MgPbSe₂ [No. 123] by M06-SX (remark: doubtful: so small a gap may close between the k-points) => calculated VBM–CBM gap 0.1 eV
Rb2PtTe2 [Immm], electrons by HSE06 + SOC => absolute Seebeck coefficient S(T = 300 K) at doping level N = 1e+18 cm⁻³ -574 uV/K, absolute Seebeck coefficient S(T = 300 K) at doping level N = 1e+19 cm⁻³ -377 uV/K, absolute Seebeck coefficient S(T = 300 K) at doping level N = 1e+20 cm⁻³ -188 uV/K, absolute Seebeck coefficient S(T = 300 K) at doping level N = 1e+21 cm⁻³ -39 uV/K
InBi [P4/nmm] by r2SCAN+D3(BJ) (remark: doubtful: the k-mesh, or the interpolation on it, may be too coarse) => near-Fermi-level density of states (DOS, window half-width ≈ 0.2 eV) 0.233 states/eV per atom, mean magnitude of the group velocity on the Fermi surface 6.120 10⁵ m/s
B2 CoGa [Pm-3m] by r²SCAN => ΔH_f -0.2 eV per atom [lab value: formation enthalpy -71 kJ/mol (B2)]
Ca₄Sb₆O₁₉ [No. 197] by HSE06 => calculated VBM–CBM gap 4.2 eV
C24H56BiI9N4 [P-1], +1.5% uniaxial strain along [010] by r²SCAN => direction-averaged hole mass m_h (harmonic mean) 2.721 mₑ, strain-induced change in total energy 0.072 meV atom⁻¹, σ (uniaxial, tension positive) 0.111 GPa
Co4PdPt4Ni4 [I4/m] by PBEsol => near-Fermi-level density of states (DOS, window half-width ≈ 0.4 eV) 1.194 states/eV per atom, spin polarization near E_F -56.38 %, largest atomic spin magnetic moment 1.826 μB, excess enthalpy over a mechanical mixture of I4/m Co₄Pt₅Ni₄ and I4/m Co₄Pd₅Ni₄ -14.39 meV atom⁻¹
Cu₄ZrSi₂ [No. 136] by phonons alone in r2SCAN, at 300 K => electronic mean free path ℓ at T = 300 K calculated with r²SCAN 8.6 nm
TbSF [P4/nmm], Tb vacancy, in the growth that favours it most by r2SCAN with HSE06 band edges (remark: further charges may be stable) => E_f(q = +1, E_F = E_VBM) 2.02 eV, E_f(q = -1, E_F = E_VBM) 3.87 eV, E_f(q = -2, E_F = E_VBM) 4.87 eV, E_f(q = -3, E_F = E_VBM) 6.03 eV
K₃CO₃F [No. 167], oxygen-site chlorine (ClO) by r2SCAN with HSE06 band edges => (1+/0) level relative to the valence band maximum 2.69 eV, (1+/0) level's depth below the conduction band minimum 3.18 eV, (0/1-) level relative to the valence band maximum 3.66 eV, (0/1-) level's depth below the conduction band minimum 2.22 eV
CO2-III [Cmce], at 2 GPa by DD-RSH-CAM => calculated VBM–CBM gap 12.0 eV
ZnTe (zinc telluride) [No. 181], electron carriers by r2SCAN + SOC (remark: The undoped crystal's own electrons and holes change the coefficient by 10 μV/K or more up to 10¹⁸ per cm³ at 900 K, and the second set's often at heavier doping and lower temperature too. Those values hang on the gap, and on giving electrons and holes the same relaxation time. r2SCAN usually makes a gap too narrow. HSE06 gives these bands a gap of 1.28 eV) => absolute Seebeck coefficient S(T = 300 K) at doping level N = 1e+18 cm⁻³ -385 uV/K, absolute Seebeck coefficient S(T = 300 K) at doping level N = 1e+19 cm⁻³ -203 uV/K, absolute Seebeck coefficient S(T = 300 K) at doping level N = 1e+20 cm⁻³ -68 uV/K